Computed values

crystal  symmetry  method  remark  result
Fe4Cu5  I4/mmm  HSE06  doubtful: it relaxed to a cell whose proportions differ from the given one's by over 8%  cell volume (Z = 2) 225.8 Å³
BiTe2Br4  P-1  r²SCAN+D4  -  cell volume (Z = 2) 502.2 Å³; volume per atom 35.87 Å³
Fe3Sn  Fm-3m  MACE-MPA-0 (machine-learned potential)  -  cell volume (16 atoms) 218.5 Å³
IrV2O6  P42/mnm  r2SCAN  -  cell volume 180.5 Å³; number of formula units Z 2
MoPd7  I4/mmm  MEAM (force field)  -  cell volume 236.2 Å³; number of formula units Z 2
HoCo2Ga2  Fddd  PBE  -  cell volume (Z = 8) 665.2 Å³
Ag6AlIn5O12  P-31m  PBEsol  -  cell volume 335.4 Å³; number of formula units Z 1
Nb12AuGa3  Pmmm  r2SCAN  -  cell volume (16 atoms) 277.4 Å³; volume per atom 17.34 Å³
Hf5Tl2B8  P-3m1  r2SCAN  -  cell volume 190.2 Å³; number of atoms in the cell 15
InGaB2N4  R3m  PBE  -  cell volume (hexagonal axes) 232.5 Å³; number of atoms in the cell 24; volume per atom 9.689 Å³
rock-salt MgO  -  r2SCAN  -  cell volume (Z = 4) 73.82 Å³; volume per atom 9.227 Å³
wurtz-kesterite Ag2ZnSiS4  -  HSE06  -  cell volume (16 atoms) 338.5 Å³
scrutinyite (PbO2)  -  PET-OMat-S (machine-learned potential)  -  cell volume 172.7 Å³; number of atoms in the cell 12
K2TeO4  Fd-3m  r2SCAN  -  cell volume 1000 Å³; number of formula units Z 8; volume per atom 17.86 Å³
Si5Ge3Sn2  Imm2  PBEsol  -  cell volume 468.4 Å³; number of formula units Z 2; volume per atom 23.42 Å³
RhGa3  P42/mnm  r²SCAN+rVV10  -  cell volume 273.3 Å³; number of formula units Z 4